Computed values

vertical PbFI/In2Se3-oct heterostructure of monolayers
functional: r2SCAN+rVV10 with HSE06 band edges
conduction-band edge of the top layer above that of the bottom layer: 1.151 eV